{"formula": "LiNiF3", "sg": "R3c", "xc": "r2SCAN meta-GGA", "net moment per formula unit [μB]": 0.00}
{"formula": "monoclinic CsTeO2F", "sg": "Cm, #8", "xc": "r2SCAN meta-GGA", "total spin moment per formula unit [μB]": 0.00}
{"formula": "triclinic PbMg7Zn24O32", "sg": "P1, #1", "xc": "r2SCANh", "net magnetic moment [μB per formula unit]": 0.00}
{"formula": "Rh2Ge", "sg": "Fm-3m", "xc": "r2SCAN meta-GGA", "net magnetic moment [μB/formula unit]": 0.00}
{"formula": "cubic Pb2FeTeO6", "sg": "Fm-3m, #225", "xc": "DFT (PBE)", "remark": "another spin order may be lower", "total spin moment [μB/formula unit]": 4.16}
{"formula": "ThAg2As2", "sg": "P63/mmc", "xc": "HSE06 hybrid DFT", "magnetic moment per formula unit [μB]": 0.00}
{"formula": "tetragonal Na2BaCaAs2", "sg": "P4/nmm, #129", "xc": "r2SCAN+rVV10", "magnetic moment [μB/formula unit]": 0.00}
{"formula": "rhombohedral (NH4)6Tl3Mg8OsF27", "sg": "R-3, #148", "xc": "HSE06 hybrid DFT", "magnetic moment per formula unit [μB]": 0.00}
{"formula": "NiAs-type CrAs", "sg": "P63/mmc", "xc": "DFT-LDA", "remark": "other calculations of this phase find no net moment", "total magnetic moment [μB/formula unit]": 2.16}
{"formula": "orthorhombic La2ZnSe", "sg": "Cmcm, #63", "xc": "r2SCAN+rVV10", "net magnetic moment [μB per formula unit]": 0.00}
{"formula": "tetragonal Cu2MnSnO4", "sg": "I-42m, #121", "xc": "DFT-LDA", "remark": "another spin order may be lower", "magnetic moment per formula unit [μB]": 4.56}
{"formula": "triclinic Ga10Ge2O19", "sg": "P1, #1", "xc": "r2SCAN meta-GGA", "total magnetic moment [μB/formula unit]": 0.00}
{"formula": "Fr2MoOBr5", "sg": "I4mm", "xc": "DFT (PBEsol)", "remark": "another spin order may be lower", "total magnetic moment [μB/formula unit]": 1.00}
{"formula": "rhombohedral SrLaCuMnO6", "sg": "R3, #146", "xc": "r2SCAN+U", "net magnetic moment [μB per formula unit]": 0.00}
{"formula": "orthorhombic RbKSc18Zr8O4", "sg": "Pmm2, #25", "xc": "r2SCAN meta-GGA", "remark": "the magnetic order is undecided", "magnetic moment [μB per formula unit]": 6.21}
{"formula": "hexagonal In2W3Mo3S6", "sg": "P-6, #174", "xc": "r2SCAN+rVV10", "total magnetic moment [μB/formula unit]": 0.00}
{"formula": "CrAl", "sg": "Pm-3m", "xc": "rSCAN", "remark": "not the ground state", "net magnetic moment [μB/formula unit]": 2.87}
{"formula": "monoclinic Ba6AgN2", "sg": "C2/m, #12", "xc": "r2SCAN+rVV10", "magnetic moment [μB/formula unit]": 0.28}
{"formula": "cubic manganese(II) oxide", "sg": "Pa-3, #205", "xc": "r2SCAN+U", "total spin moment [μB per formula unit]": 0.00}
{"formula": "cubic Ba2FeAgO6", "sg": "Fm-3m, #225", "xc": "HSE06 hybrid DFT", "remark": "not the ground state", "magnetic moment [μB per formula unit]": 3.19}
{"formula": "Heusler Rh2MnSn", "sg": "Fm-3m", "xc": "r2SCAN+D3", "magnetic moment [μB per formula unit]": 5.02}
{"formula": "orthorhombic Hf2Nb9Tc", "sg": "Pmm2, #25", "xc": "r2SCAN meta-GGA", "magnetic moment [μB/formula unit]": 0.00}
{"formula": "rhombohedral Nb4Ru3", "sg": "R-3, #148", "xc": "DFT (PBE)", "net magnetic moment [μB per formula unit]": 0.00}
{"formula": "SrHCl", "sg": "P4/nmm", "xc": "optB86b-vdW", "total spin moment [μB per formula unit]": 0.00}
{"formula": "orthorhombic Cs2PtSe2", "sg": "Immm, #71", "xc": "r2SCAN+rVV10", "net magnetic moment [μB/formula unit]": 0.00}
{"formula": "orthorhombic BaAu7As", "sg": "Pmmn, #59", "xc": "r2SCAN meta-GGA", "magnetic moment [μB/formula unit]": 0.00}
{"formula": "Ca3Tm2Ge3O12", "sg": "Ia-3d", "xc": "r2SCAN meta-GGA", "remark": "4f moments left out", "magnetic moment per formula unit [μB]": 0.00}
{"formula": "rhombohedral CoMnS2", "sg": "R3m, #160", "xc": "r2SCAN+rVV10", "magnetic moment [μB per formula unit]": 0.00}
{"formula": "Na2LiSb", "sg": "P63/mmc", "xc": "r2SCAN meta-GGA", "net moment per formula unit [μB]": 0.00}
{"formula": "orthorhombic AgClF", "sg": "Cmmm, #65", "xc": "r2SCAN meta-GGA", "remark": "the magnetic order is undecided", "total spin moment [μB per formula unit]": 0.85}
{"formula": "cubic Co2MnSn", "sg": "Fm-3m, #225", "xc": "rMS-RPBEl", "magnetic moment [μB/formula unit]": 5.08}
{"formula": "tetragonal Th2Ta", "sg": "I4/mcm, #140", "xc": "r2SCAN meta-GGA", "net magnetic moment [μB per formula unit]": 0.00}